| crystal | symmetry | functional | remark | result |
|---|---|---|---|---|
| Ag2CdGeO4 | I-4 | HSE06 + SOC | - | undoped Seebeck coefficient (a, 600 K) -388 μV/K; undoped Seebeck coefficient (a, 900 K) -296 μV/K; undoped Seebeck coefficient (c, 600 K) -672 μV/K; undoped Seebeck coefficient (c, 900 K) -479 μV/K |
| SrBiS₂F | P4/nmm | r²SCAN + SOC | The undoped crystal's own electrons and holes change the coefficient by 10 μV/K or more up to 10¹⁸ per cm³ at 600 K and up to 10¹⁹ at 900 K, and the second set's often at heavier doping and lower temperature too. Those values, of which some even have their sign reversed, hang on the gap, and on giving electrons and holes the same relaxation time. r2SCAN usually makes a gap too narrow. HSE06 gives these bands a gap of 0.70 eV | undoped Seebeck coefficient (300 K) -217 μV/K; undoped Seebeck coefficient (600 K) -140 μV/K; undoped Seebeck coefficient (900 K) -120 μV/K |
| zirconium silicon telluride (ZrSiTe) | P4/nmm | HSE06 + SOC | - | undoped Seebeck coefficient (300 K) -5 μV/K; undoped Seebeck coefficient (600 K) -9 μV/K |
| Zr3Pd4Bi4 | I-42m | r²SCAN + SOC | The undoped crystal's own electrons and holes change the coefficient by 10 μV/K or more up to 10¹⁹ per cm³ at 600 K and up to 10²⁰ at 900 K, and the second set's often at heavier doping and lower temperature too. Those values, of which some even have their sign reversed, hang on the gap, and on giving electrons and holes the same relaxation time. HSE06 gives these bands a gap of 0.54 eV | undoped Seebeck coefficient (a, 300 K) -178 μV/K; undoped Seebeck coefficient (a, 600 K) -74 μV/K; undoped Seebeck coefficient (a, 900 K) -61 μV/K; undoped Seebeck coefficient (c, 300 K) -554 μV/K; undoped Seebeck coefficient (c, 600 K) -314 μV/K; undoped Seebeck coefficient (c, 900 K) -252 μV/K |